Ge–Si0.34375Ge0.65625 heterointerface, (001) orientation, at the in-plane lattice constant of Si0.15625Ge0.84375; HSE06+SOC; conduction band offset of Si0.34375Ge0.65625 with respect to Ge: -0.155 eV; valence band offset of Ge with respect to Si0.34375Ge0.65625: 0.274 eV; calculated band gap of Ge: 0.710 eV; calculated band gap of Si0.34375Ge0.65625: 0.828 eV
AgNbO3–SrSnO3 heterointerface, (001) orientation, at the in-plane lattice constant of PrScO3; a dielectric-dependent hybrid+SOC (remark: this method failed a lab check: barrier for electrons); conduction band offset of SrSnO3 with respect to AgNbO3: 0.721 eV
Si–Si0.78125Ge0.21875 heterointerface, (001) orientation, at the in-plane lattice constant of Si; HSE06+SOC; conduction band offset of Si0.78125Ge0.21875 with respect to Si: 0.0639 eV; valence band offset of Si with respect to Si0.78125Ge0.21875: -0.231 eV; calculated band gap of Si: 1.12 eV; calculated band gap of Si0.78125Ge0.21875: 0.956 eV
GaSb–CdS0.6875Se0.3125 heterointerface, (110) orientation, at the in-plane lattice constant of InAs; HSE06+SOC (remark: this method failed a lab check: barrier for electrons); conduction band offset of CdS0.6875Se0.3125 with respect to GaSb: -0.747 eV
Si0.625Ge0.375–Si heterointerface, (110) orientation, at the in-plane lattice constant of Si; HSE06+SOC; conduction band offset of Si with respect to Si0.625Ge0.375: -0.0807 eV; valence band offset of Si0.625Ge0.375 with respect to Si: 0.408 eV; calculated band gap of Si0.625Ge0.375: 0.795 eV; calculated band gap of Si: 1.12 eV
In0.875Ga0.125As/In0.8125Al0.1875As0.75P0.25 on InP(001); HSE06+SOC; conduction band offset of In0.8125Al0.1875As0.75P0.25 with respect to In0.875Ga0.125As: 0.362 eV; valence band offset of In0.875Ga0.125As with respect to In0.8125Al0.1875As0.75P0.25: 0.255 eV; calculated band gap of In0.875Ga0.125As: 0.369 eV; calculated band gap of In0.8125Al0.1875As0.75P0.25: 0.986 eV
Zn0.125Cd0.875Se–CdS0.3125Se0.6875 heterointerface, (110) orientation, at the in-plane lattice constant of GaSb; HSE06+SOC; conduction band offset of CdS0.3125Se0.6875 with respect to Zn0.125Cd0.875Se: -0.0322 eV; valence band offset of Zn0.125Cd0.875Se with respect to CdS0.3125Se0.6875: 0.109 eV; calculated band gap of Zn0.125Cd0.875Se: 1.40 eV; calculated band gap of CdS0.3125Se0.6875: 1.47 eV
In0.25Ga0.75As–GaAs0.875P0.125 heterointerface, (001) orientation, at the in-plane lattice constant of GaAs; HSE06+SOC; conduction band offset of GaAs0.875P0.125 with respect to In0.25Ga0.75As: 0.303 eV; valence band offset of In0.25Ga0.75As with respect to GaAs0.875P0.125: 0.148 eV; calculated band gap of In0.25Ga0.75As: 0.950 eV; calculated band gap of GaAs0.875P0.125: 1.40 eV
Zn0.125Cd0.875Se–Cd0.375Mg0.625S0.125Se0.875 heterointerface, (001) orientation, at the in-plane lattice constant of Zn0.25Cd0.75Se; HSE06+SOC; conduction band offset of Cd0.375Mg0.625S0.125Se0.875 with respect to Zn0.125Cd0.875Se: 0.646 eV; valence band offset of Zn0.125Cd0.875Se with respect to Cd0.375Mg0.625S0.125Se0.875: 0.533 eV; calculated band gap of Zn0.125Cd0.875Se: 1.44 eV; calculated band gap of Cd0.375Mg0.625S0.125Se0.875: 2.62 eV
Ge/ZnS0.6875Te0.3125 on Ge(110); HSE06+SOC (remark: this method failed a lab check: barrier for electrons); conduction band offset of ZnS0.6875Te0.3125 with respect to Ge: 0.068 eV
ZnSe–MgS0.875Se0.125 heterointerface, (001) orientation, at the in-plane lattice constant of ZnSe; HSE06+SOC; conduction band offset of MgS0.875Se0.125 with respect to ZnSe: 0.524 eV; valence band offset of ZnSe with respect to MgS0.875Se0.125: 1.387 eV; calculated band gap of ZnSe: 2.323 eV; calculated band gap of MgS0.875Se0.125: 4.234 eV
BiScO3–LaAl0.5In0.5O3 heterointerface, (001) orientation, at the in-plane lattice constant of PrScO3; a dielectric-dependent hybrid+SOC (remark: this method failed a lab check: barrier for electrons); conduction band offset of LaAl0.5In0.5O3 with respect to BiScO3: 1.502 eV